Crystal, Method, out-of-plane interlayer stiffness [GPa/nm], Shear stiffness K_s [GPa/nm], z_min(upper-layer nuclei) − z_max(lower-layer nuclei) [Å]
Ta₂Te (2L), r2SCAN+rVV10, 64.7, 10.3, 3.25